DFT results

orthorhombic HgIBr (Pnma, #62) by r2SCAN+D4 -> E_latt 76.0 kJ mol⁻¹
monoclinic H6Si2O (P2_1, #4) by r2SCAN+D4 -> E_latt 39.3 kJ mol⁻¹, lattice energy without dispersion correction 16.2 kJ mol⁻¹